Within vdW-DF-cx, VPdAu (space group Pmmm) (1/1 SL) is found to have a density of electronic states g(E) within roughly 0.4 eV on either side of the Fermi level of 0.834 states/eV per atom.
Ge substituting for Sb in Hf2CSb (space group R-3m) (1 in 7) was studied in MS1, where its density of electronic states g(E) within roughly 0.4 eV on either side of the Fermi level equals 0.533 states/eV per atom.
Within r2SCAN, Zr2OsCo (space group R-3m) (+3% isotropic strain within the (110) plane) (remark: not the ground state) is found to have a density of electronic states g(E) within roughly 0.4 eV on either side of the Fermi level of 0.524 states/eV per atom, a largest on-site spin moment of 1.649 μ_B, a strain energy of 24.88 meV atom⁻¹ and a mean in-plane stress σ∥ (positive = tensile) of 7.346 GPa.
MnFe8Co3Pd4 (space group P4mm) was studied in r2SCAN, where its density of electronic states g(E) within roughly 0.4 eV on either side of the Fermi level equals 0.568 states/eV per atom, its near-EF spin polarization equals -56.42 %, its Voigt–Reuss–Hill shear modulus equals 80.48 GPa, its Hill-averaged Young's modulus equals 209.2 GPa, its single-crystal elastic constant C11 equals 296.1 GPa and its single-crystal elastic constant C12 equals 84.93 GPa.
ScTi3 (space group P63/mmc) was studied in PBEsol, where its density of electronic states g(E) within roughly 0.4 eV on either side of the Fermi level equals 1.243 states/eV per atom.
Pt7Al (space group Fm-3m) was studied in HSE06, where its density of electronic states g(E) within roughly 0.4 eV on either side of the Fermi level equals 0.762 states/eV per atom.
A copper-on-palladium substitution in CoPdNi2 (space group P-6m2) (1/9 substitution) was studied in r2SCAN, where its density of electronic states g(E) within roughly 0.4 eV on either side of the Fermi level equals 1.040 states/eV per atom, its near-EF spin polarization equals -68.17 % and its largest on-site spin moment equals 2.088 μ_B.
A neutral Bi vacancy in Bi3Se3O (space group P63/m) (28-atom cell) was studied in LDA (remark: doubtful), where its density of electronic states g(E) within roughly 0.4 eV on either side of the Fermi level equals 0.175 states/eV per atom.
Within BEEF-vdW, RhPtCu2 (space group P4/mmm) is found to have a density of electronic states g(E) within roughly 0.4 eV on either side of the Fermi level of 1.358 states/eV per atom.
Within PBEsol, Sc2Ir11AuIn2 (space group I4/mmm) is found to have a density of electronic states g(E) within roughly 0.4 eV on either side of the Fermi level of 0.933 states/eV per atom.
Within optB86b-vdW, Ba2Ta5Nb3O12 (space group Fmmm) is found to have a density of electronic states g(E) within roughly 0.4 eV on either side of the Fermi level of 0.229 states/eV per atom.
Within HSE06, a tungsten-on-titanium substitution in TiIrSi (space group Pnma) (1/8 substitution) (remark: doubtful: the cells may differ in a second way, such as a distortion that only some of them made, so their differences needn't come from the stated change) is found to have a density of electronic states g(E) within roughly 0.4 eV on either side of the Fermi level of 0.310 states/eV per atom.